When InAl2NP2 (I-4m2) (+0.75% shear strain between [100] and [001]) is calculated with r2SCAN, the lowest optical-branch frequency at the BZ center (negative for an imaginary mode) is 87.73 1/cm, the lattice thermal conductivity at 300 K, averaged over x, y and z is 16.54 W/mK, the lattice thermal conductivity κ_⊥ (normal to c) at 300 K is 20.51 W/mK and the average lattice thermal conductivity of the isotopically pure crystal at 300 K is 16.57 W/mK.
When Cs2CrU2S6 (C2/m) is calculated with r²SCAN+rVV10, the magnetic moment is 0.73 μB per atom.
We ran r²SCAN+rVV10 on Pnma NiSi(001) on Pm-3n Nb3Ge(100) and found that its interfacial work of separation is 4.20 J m⁻², its closest atomic contact across the interface is 2.46 Å and its contact potential difference is 0.84 eV.
When amorphous Hf0.55Y0.39Al0.06O1.775 is calculated with r²SCAN with HSE06's shift (remark: a learned potential made the glass), the theoretical Tauc gap energy E_T is 5.441 eV and the refractive index at 633 nm is 2.026.
We ran MN15 on the cesium niobium oxide CsNbO3 (R3m) and found that its theoretical E_g is 6.42 eV.
When the barium erbium nickel oxide BaEr2NiO5 (Immm) is calculated with r²SCAN+U (remark: 4f levels left out; 4f moments left out), the rate of change of the band gap with pressure is -27.7 meV/GPa, the theoretical V(dE_g/dV) is 4.19 eV, the theoretical a_V (lowest direct gap) is 3.15 eV, the logarithmic derivative of the magnetic moment with respect to volume is 0.05 and the bulk modulus B is 151 GPa.
When huntite-type B4Fe3LaO12 is calculated with r²SCAN+U, the energy offset ΔE to the next same-spin valence band is 0.24 eV.
When La2OSe2 (Pnma) (at 600 K) is calculated with r²SCAN+rVV10, the cutoff frequency for 50% of the phonon heat transport is 39 1/cm and the cutoff frequency for 90% of the phonon heat transport is 124 1/cm.
We ran r²SCAN+rVV10 with HSE06 band edges on MgIn2S4(100) (Fd-3m) deposited on MgSc2S4(100) (Fd-3m) and found that its barrier height for holes going from MgIn2S4 to MgSc2S4 is -0.0880 eV and its barrier height for electrons going from MgSc2S4 to MgIn2S4 is 0.0307 eV.
When the interface between crystalline ScVN2 and a-Al2O3, with 2 O/nm² at the interface is calculated with r2SCAN (remark: a learned potential made the glass), the Φ_m,vac (separated metal slab) is 4.014 eV and the unrelaxed interfacial separation energy per unit area is 2.675 J m⁻².
We ran HSE06 + SOC on n-type carriers in alpha-O4SrU (remark: The electrons are so heavy that they may hop rather than move in bands, which the calculation assumes) and found that its thermoelectric power at 300 K and a carrier density of 1e+18 cm⁻³ is -812 μV/K, its thermoelectric power at 300 K and a carrier density of 1e+19 cm⁻³ is -614 μV/K, its thermoelectric power at 300 K and a carrier density of 1e+20 cm⁻³ is -416 μV/K and its thermoelectric power at 300 K and a carrier density of 1e+21 cm⁻³ is -219 μV/K.
We ran r2SCAN on CsCl-type GaRu and found that its Raman efficiency of the strongest peak is 0 ×10⁻⁹ per cm per sr and its total Raman efficiency S_tot is 0 ×10⁻⁹ per cm per sr.